DFT results

When Sn$_3$Y (space group I4/mmm) is calculated with r2SCAN meta-GGA, the ħω_p is 6.40 eV, the v$_F$,rms is 8.44 ×10⁵ m/s, the figure of merit ρ$_{0λ}$ is 10.9 ×10⁻¹⁶ Ω m², the smallest principal plasma frequency is 5.38 eV, the Drude plasma energy (maximum over directions) is 6.85 eV and the ρ$_{0λ}$ along the best axis is 9.97 ×10⁻¹⁶ Ω m². We ran r2SCAN meta-GGA on Sc5Mg4Zr (space group P4/mmm) and found that its nearest-neighbour Sc–Mg distance is 3.11 Å and its nearest-neighbour Sc–Zr distance is 3.18 Å. We ran r2SCAN meta-GGA on HgAl4As4Se (space group R3m) (on the lattice of HgGa4As4Se) and found that its CBM effective mass is 0.13 m_e. We ran r2SCAN meta-GGA on KGaP4O12 (space group C2/m) and found that its electron Fröhlich coupling constant is 3.07, its binding energy of the electron polaron is 197 meV, its m*$_{pol}$ (electron) is 1.1 m_e, its hole–LO-phonon Fröhlich coupling α$_h$ is 11.7 and its mean energy of the longitudinal polar phonons is 61 meV.